compound  symmetry  theory  result
AuCuHf2  P4mm  DFT-r2SCAN  Hf 5d contribution to N(EF) in states per eV per Hf atom 0.64; Cu 3d contribution to N(EF) in states per eV per Cu atom 0.046; Au 5d contribution to N(EF) in states per eV per Au atom 0.047
La4RuIr2  C2/m  DFT-r2SCAN  La 5d contribution to N(EF) in states per eV per La atom 0.54; La 4f contribution to N(EF) in states per eV per La atom 0.051; Ru 4d contribution to N(EF) in states per eV per Ru atom 0.18; Ir 5d contribution to N(EF) in states per eV per Ir atom 0.17
Zr2Sb  P-62m  DFT-r2SCAN  Zr 4d contribution to N(EF) in states per eV per Zr atom 1.34; Sb 5s contribution to N(EF) in states per eV per Sb atom 0.010; Sb 5p contribution to N(EF) in states per eV per Sb atom 0.13
Cd3Rh2Mg3  P-62m  DFT-r2SCAN  Rh 4d contribution to N(EF) in states per eV per Rh atom 0.47; Cd 4d contribution to N(EF) in states per eV per Cd atom 0.006
Sc2HgTl  Fm-3m  DFT-r2SCAN  Sc 3d contribution to N(EF) in states per eV per Sc atom 0.84; Hg 5d contribution to N(EF) in states per eV per Hg atom 0.017; Tl 6s contribution to N(EF) in states per eV per Tl atom 0.021; Tl 6p contribution to N(EF) in states per eV per Tl atom 0.098
Ga2Au4CuCa  R-3m  DFT-r2SCAN  Ca 3d contribution to N(EF) in states per eV per Ca atom 0.30; Cu 3d contribution to N(EF) in states per eV per Cu atom 0.10; Au 5d contribution to N(EF) in states per eV per Au atom 0.090; Ga 4s contribution to N(EF) in states per eV per Ga atom 0.11; Ga 4p contribution to N(EF) in states per eV per Ga atom 0.45
LaMgCuGa2  I-4m2  DFT-r2SCAN  La 5d contribution to N(EF) in states per eV per La atom 0.80; La 4f contribution to N(EF) in states per eV per La atom 0.075; Cu 3d contribution to N(EF) in states per eV per Cu atom 0.096; Ga 4s contribution to N(EF) in states per eV per Ga atom 0.037; Ga 4p contribution to N(EF) in states per eV per Ga atom 0.43
In2Zn2MgBa  P-3m1  DFT-r2SCAN  Ba 5d contribution to N(EF) in states per eV per Ba atom 0.80; Zn 3d contribution to N(EF) in states per eV per Zn atom 0.009; In 5s contribution to N(EF) in states per eV per In atom 0.024; In 5p contribution to N(EF) in states per eV per In atom 0.57
Au4RhSc  C2/m  DFT-r2SCAN  Sc 3d contribution to N(EF) in states per eV per Sc atom 0.65; Rh 4d contribution to N(EF) in states per eV per Rh atom 1.17; Au 5d contribution to N(EF) in states per eV per Au atom 0.11
PtCoHfMg  F-43m  DFT-r2SCAN  Hf 5d contribution to N(EF) in states per eV per Hf atom 0.48; Co 3d contribution to N(EF) in states per eV per Co atom 0.18; Pt 5d contribution to N(EF) in states per eV per Pt atom 0.13
CuRuSr2N  P4/mmm  DFT-r2SCAN  Sr 4d contribution to N(EF) in states per eV per Sr atom 0.34; Ru 4d contribution to N(EF) in states per eV per Ru atom 0.58; Cu 3d contribution to N(EF) in states per eV per Cu atom 0.031; N 2p contribution to N(EF) in states per eV per N atom 0.17
ScNi4Al3  R-3m  DFT-r2SCAN  Sc 3d contribution to N(EF) in states per eV per Sc atom 0.48; Ni 3d contribution to N(EF) in states per eV per Ni atom 0.41; Al 3p contribution to N(EF) in states per eV per Al atom 0.25
InFe4Nb  F-43m  DFT-r2SCAN  Nb 4d contribution to N(EF) in states per eV per Nb atom 0.58; Fe 3d contribution to N(EF) in states per eV per Fe atom 0.33; In 5s contribution to N(EF) in states per eV per In atom 0.021; In 5p contribution to N(EF) in states per eV per In atom 0.31
Al5Zn2Ca  Immm  DFT-r2SCAN  Ca 3d contribution to N(EF) in states per eV per Ca atom 0.20; Zn 3d contribution to N(EF) in states per eV per Zn atom 0.012; Al 3p contribution to N(EF) in states per eV per Al atom 0.16
Ga3CuSc3  C2/m  DFT-r2SCAN  Sc 3d contribution to N(EF) in states per eV per Sc atom 1.03; Cu 3d contribution to N(EF) in states per eV per Cu atom 0.13; Ga 4s contribution to N(EF) in states per eV per Ga atom 0.018; Ga 4p contribution to N(EF) in states per eV per Ga atom 0.30
LaPdIn  P-62m  DFT-r2SCAN  La 5d contribution to N(EF) in states per eV per La atom 1.09; La 4f contribution to N(EF) in states per eV per La atom 0.16; Pd 4d contribution to N(EF) in states per eV per Pd atom 0.23; In 5s contribution to N(EF) in states per eV per In atom 0.048; In 5p contribution to N(EF) in states per eV per In atom 1.02